{"compound": "tetragonal Hf2PdSb3", "space_group": "P-4m2", "method": "DFT (r2SCAN)", "magnetic moment [μB per formula unit]": 0.00}
{"compound": "CrOCl", "space_group": "Pmmn", "method": "HSEsol", "magnetic moment [μB per formula unit]": 3.0}
{"compound": "monoclinic CdPdPt4Ra4", "space_group": "C2/m", "method": "DFT (PBEsol)", "total spin moment [μB per formula unit]": 0.00}
{"compound": "AgBi2GaO5", "space_group": "P21/c", "method": "r2SCAN+rVV10", "magnetic moment [μB/formula unit]": 0.00}
{"compound": "Tl2Mn2CrS4", "space_group": "Ibam", "method": "r2SCAN+rVV10", "magnetic moment per formula unit [μB]": 0.00}
{"compound": "terbium ruthenate pyrochlore", "method": "DFT (r2SCAN)", "remark": "4f moments left out; the magnetic order is undecided", "total magnetic moment [μB/formula unit]": 0.00}
{"compound": "Ba2Sr2ZrW3O6N6", "space_group": "C2", "method": "r2SCAN+rVV10", "magnetic moment per formula unit [μB]": 0.00}
{"compound": "rhombohedral AcHO", "space_group": "R-3m", "method": "DFT (r2SCAN)", "total magnetic moment [μB per formula unit]": 0.00}